First-principles data

Calculations on TiAu2Cu (P4mm) with PBEsol+DMFT yield an electronic heat capacity coefficient of 19.568 mJ/(mol K²).
Calculations on V6CuTeSe (P-6) with PBEsol+DMFT yield an electronic heat capacity coefficient of 24.696 mJ/(mol K²).
Calculations on Fe5Si7 (I4mm) (-3% (001) biaxial strain, out-of-plane dimension fixed) with PBEsol+DMFT yield an electronic heat capacity coefficient of 42.28 mJ/(mol K²).
With PBEsol+DMFT, we obtain for FeIr2Co (Pmmn) (+2% biaxial strain in the (001) plane) an electronic heat capacity coefficient of 42.60 mJ/(mol K²).